{"formula": "Al₂Au₂SeTe₃", "sg": "C2", "xc": "DFT (LDA)", "volume of the conventional unit cell (16 atoms) [Å³]": 445.4}